Simulation summary

Ba4PtTi2O10 (Cmce), La on Ba's site, site 8f at 0 0.03 0.36 by HSE => transition level above valence band (+1/-1) 2.63 eV, transition level below conduction band (+1/-1) 1.08 eV
Ca4SiN4 (P21/c) by r²SCAN => electron density of states mass 0.55 m_e, effective density of conduction states at 300 K 1e+19 per cm³, distance to the next conduction band 0.76 eV, hole mass 5.5 m_e, hole density of states mass 4.9 m_e, effective density of valence states at 300 K 2.8e+20 per cm³
Sr3V(BO3)3 (R-3) by r2SCAN+U => magnetisation 0.12 T
NdCo2Ge2 (I4/mmm), (001) surface by RPBE (remark: on the Nd side of (001), next to Ge and Nd) => energy of CO2's fragments side by side in RPBE -0.97 eV
FeSc2VO6 (P1) by HSE => calculated least direct gap 1.86 eV
GaP, P vacancy complexed with an O-on-P substitution by HSE (remark: O_P–v_P(-2) can rearrange into a lower defect; O_P–v_P can rearrange into a lower defect; shallow levels aren't counted) => lowest stable charge -2 e
La4GaSn3 (Pmm2) by r²SCAN (remark: metallic, and in good metals electrons carry most of the heat) => bulk over shear modulus 1.81, longitudinal sound speed 3.94 km/s, transverse sound speed 2.22 km/s, mean sound speed 2.47 km/s, Debye temperature 233 K, minimum lattice thermal conductivity 0.47 W/(m K)
CoPd (R-3m) by r2SCAN+SOC => orbital moments (spins along c, Co) 0.101 μB, orbital moments (spins along c, Pd) 0.023 μB, orbital moments (spins along a, Co) 0.090 μB
InAl2NP2 (Imm2), at 8 GPa by GGA-PBEsol => lowest optical phonon at the zone centre (negative if imaginary) 122.4 cm⁻¹, mean lattice thermal conductivity at 300 K 27.95 W/(m K), mean lattice thermal conductivity at 300 K with a single isotope of each element 28.01 W/(m K)
K2V3O8 fresnoite by r2SCAN+U => mean Bader charge (K) 0.89 e, mean Bader charge (V) 2.22 e, mean Bader charge (O) -1.06 e
C2H12F6N2Si (C2/c) by HSE06+D3(BJ) => volume 9.3 Å³/atom
CmCd3P3 (P63/mmc) by r²SCAN => nearest neighbours (Cd–P) 2.46 Å, nearest neighbours (Cm–P) 2.93 Å